DFT results

In2GaP2As (P3m1) by GFN1-xTB (tight binding) → unit cell volume 151.4 Å³, number of atoms in the cell 6
Nd2Ir2O7 pyrochlore by r²SCAN → unit cell volume (Z = 8) 1122 Å³, volume per atom 12.75 Å³